Simulation summary

- B2 Hf1 Ir1 Os4 Ta2 (P4/mbm, no. 127): DFT (PBE) conventional cell volume (20 atoms) 279.4 Å³, volume per atom 13.97 Å³
- chalcopyrite CdGeAs2: DFT (PBEsol) conventional cell volume 399.7 Å³, number of atoms in the cell 16
- Bi1 Ga2 O6 Sc1 (R3, no. 146): DFT (PBEsol) conventional cell volume (hexagonal axes) 340.3 Å³, number of atoms in the cell 30
- Cd2 Hg2 S1 Te3 (P1, no. 1): DFT (PBEsol) conventional cell volume 255.0 Å³, number of formula units Z 1, volume per atom 31.87 Å³
- K4HgSb2 (R-3m): r2SCAN+rVV10 conventional cell volume (hexagonal axes) 911.0 Å³, number of formula units Z 3
- Ga1 In3 Se8 Tl4 (P-42m, no. 111): r2SCAN meta-GGA conventional cell volume 453.7 Å³, number of formula units Z 1
- In (Pm-3m, no. 221): rSCAN conventional cell volume (1 atom) 28.02 Å³
- Cs2 F5 K2 Rb1 (C2/m, no. 12): HSE06 hybrid DFT conventional cell volume 469.5 Å³, number of formula units Z 2, volume per atom 23.48 Å³
- Mo1 Na2 O2 Se2 (C2/c, no. 15): HISS (remark: doubtful: it relaxed to a cell whose proportions differ from the given one's by over 8%) conventional cell volume 657.8 Å³, number of atoms in the cell 28, volume per atom 23.49 Å³
- Al4 N3 P1 (Cm, no. 8): GAM conventional cell volume 204.0 Å³, number of atoms in the cell 16
- La7 O30 Ta3 W4 (P-1, no. 2): r2SCAN meta-GGA conventional cell volume 581.2 Å³, number of atoms in the cell 44
- C1 Ca2 F2 N2 (P2/m, no. 10): HSE06 hybrid DFT conventional cell volume (Z = 1) 104.6 Å³
- Fe1 O4 V1 (C2221, no. 20): r2SCAN+U conventional cell volume (Z = 4) 503.5 Å³
- W3C (Pnma): r2SCAN+rVV10 conventional cell volume 206.5 Å³, number of formula units Z 4
- Bi1 Ga1 Ir2 Nb2 (I-42d, no. 122): r2SCAN meta-GGA conventional cell volume (Z = 4) 469.2 Å³
- CH4N2Se (P-421m, no. 113): rVV10 conventional cell volume 218.2 Å³, number of formula units Z 2
- Se3 W1 (P6/mmm, no. 191): DFT (PBE) conventional cell volume 395.9 Å³, number of atoms in the cell 12, volume per atom 32.99 Å³
- Ag1 Ga1 Sr2 (Amm2, no. 38): MACE-MPA-0 (machine-learned potential) (remark: doubtful: it relaxed to a cell whose proportions differ from the given one's by over 8%) conventional cell volume 252.9 Å³, number of formula units Z 2, volume per atom 31.61 Å³
- MgGeBi2 (P-3m1): r2SCAN+rVV10 conventional cell volume (24 atoms) 677.0 Å³
- AgCrO4 (Cmcm): r2SCAN meta-GGA conventional cell volume (Z = 4) 335.5 Å³, volume per atom 13.98 Å³
- S1 Sr3 Te2 (I4/mmm, no. 139): DFT (PBEsol) conventional cell volume 397.5 Å³, number of atoms in the cell 12
- Au1 Bi2 Ni1 (P-3m1, no. 164): r2SCAN+rVV10 conventional cell volume 88.34 Å³, number of atoms in the cell 4, volume per atom 22.09 Å³
- Au1 Pd1 Ru1 V1 (Pmmm, no. 47): PET-OMat-S (machine-learned potential) conventional cell volume 59.58 Å³, number of formula units Z 1
- N2 O3 Si3 (Cmcm, no. 63): MACE-MPA-0 (machine-learned potential) conventional cell volume (32 atoms) 291.3 Å³